DFT results

Crystal & Space group & System & Functional & Result \\
\hline
CePS & Pnma, No. 62 & - & r2SCAN & mean Bader basin volume V_Bader of Ce 19.4 Å3; mean Bader basin volume V_Bader of P 22.1 Å3; mean Bader basin volume V_Bader of S 25.5 Å3 \\
Cu3LiS4Ti & P-43m, No. 215 & - & r2SCAN & n-type DOS effective mass 3.6 m0; electron effective density of states (Nc) at 300 K 1.7e+20 cm⁻³; E_CB2 − E_CB1 0.35 eV; hole effective mass 0.96 m0; m*_DOS,h 2.1 m0; Nv at 300 K 7.8e+19 cm⁻³ \\
Fe(110) bonded to NaCl(001) & - & - & r2SCAN+rVV10 with HSE06 band edges & Schottky barrier height for electrons 2.40 eV \\
ZnGeTeO6 & P312 & - & r2SCAN & phonon cutoff frequency 746 1/cm; highest longitudinal-optic mode frequency at the Brillouin zone centre 746 1/cm; average phonon frequency ⟨ω⟩ 408 1/cm; θD (from mean phonon frequency) 783 K; largest gap in the phonon spectrum 7 1/cm; ZPE 75.9 meV atom⁻¹ \\
As2O4Pb & P21/c, No. 14 & at a temperature of 600 K & r2SCAN & lattice thermal conductivity κL of an individual 100 nm crystallite along the a axis 0.68 W m⁻¹ K⁻¹; intragranular κ_lat along the b axis (grain size 100 nm) 0.63 W m⁻¹ K⁻¹; c-axis κph within one 100 nm crystallite 0.63 W m⁻¹ K⁻¹ \\
N6W5 & P63/mcm, No. 193 & - & r2SCAN & one-dimensional rms displacement of W atoms at 298 K 0.039 angstrom; one-dimensional rms displacement of N atoms at 298 K 0.054 angstrom \\
HfMnRuTa & P4mm, No. 99 & - & r2SCAN & average interband dielectric loss factor ε″ over the 800–2500 nm band 21 \\
AgBaFSe & P4/nmm, No. 129 & - & r2SCAN & cell volume per atom 22.5 A^3/atom \\